Computed values

* ordered AlP0.5Sb0.5 (space group P-4m2, #115): DFT-LDA calculated band gap 0.57 eV
* BaCa2P2 (space group P-3m1, #164): DFT (r2SCAN) calculated band gap 1.81 eV
* defect chalcopyrite CdGa2S4, under an applied pressure of 3 GPa: HSE03 calculated band gap 3.30 eV; vs experiment: CdGa2S4 (I-4) at ambient pressure: band gap = 3.44 eV (single crystal, photoelectric measurements)
* ThPtC6 (space group P6/mmm, #191): r²SCAN+rVV10 calculated band gap 0.00 eV
* MnBe2P2 (space group Ibam, #72): r²SCAN+rVV10 calculated band gap 0.94 eV
* TiH (space group Cccm, #66): DFT (r2SCAN) calculated band gap 0.00 eV
* epsilon-FeSi (space group P2_13, #198), under an applied pressure of 6 GPa: AM05 (remark: doubtful: the gap is so narrow that the bands may be crossed or inverted) calculated band gap 0.12 eV; vs experiment: FeSi (P213) at ambient pressure: band gap = 0.04 eV (approximate, correlated semiconductor, low-temperature gap)
* Ga2S3 (space group C2/c, #15): hybrid DFT (HSE06) calculated band gap 3.25 eV; vs experiment: Ga2S3 (α, monoclinic, Cc): optical gap = 3.44 eV